Simulation summary

## GdPdIn (P-62m, hexagonal), 155Gd Mössbauer parameters
r2SCAN results
isomer shift δ at the Gd site referred to a source embedded in SmPd3: 0.35 mm/s
eQV_zz(Gd): 1.37 mm/s
V_zz at the Gd nucleus: 3.12 ×10²¹ V/m²
Gd quadrupolar asymmetry parameter η_Q: 0.65

## alpha-sodium aluminum fluoride
r2SCAN shifted to the HSE06 gap results
long-wavelength limit of the optical refractive index n_∞: 1.34
high-frequency dielectric constant: 1.80
n(589 nm): 1.34
long-wavelength birefringence: 0.001
birefringence (λ = 589 nm): 0.001
V-number: 130
observed: refractive index = 1.35 (at 5000 nm), size of the birefringence = 0.001 (cryolite, single crystal, at 589 nm)

## FeAl6(111) (Cmcm) on La2O2S(0001) (P-3m1)
r2SCAN+rVV10 results
remark: this method failed a lab check: work of separation
ideal work of separation: 1.23 J m⁻²

## TlTmSe2 (R-3m, rhombohedral)
r2SCAN+rVV10 results
Pugh's ratio B/G: 1.69
speed of longitudinal sound waves: 3.29 km/s
shear-wave speed c_s: 1.89 km/s
mean sound velocity v_m: 2.10 km/s
θ_Debye: 207 K
minimum lattice contribution to the thermal conductivity: 0.43 W/mK

## Mg8Pd2Sn3 (Cmmm, orthorhombic)
SCAN results
D(E) averaged from about 0.4 eV below to about 0.4 eV above E_F: 0.311 states/eV per atom

## SrV2O5 (P21/m)
vdW-DF-cx results
largest atomic spin magnetic moment: 0.882 μB

## Cs2Mo3As3 (P-6m2, hexagonal)
r2SCAN+rVV10 results
5p-projected electron count per Cs site in the occupied bands: 5.9
DOS-weighted average of E − E_F over occupied Cs 5p states: -9.62 eV
4d-projected electron count per Mo site in the occupied bands: 5.2
DOS-weighted average of E − E_F over occupied Mo 4d states: -2.24 eV
4s-projected electron count per As site in the occupied bands: 1.7
DOS-weighted average of E − E_F over occupied As 4s states: -10.64 eV

## Ca8P5H (I-4, tetragonal)
r2SCAN results
mean atomic volume: 23 Å³ per atom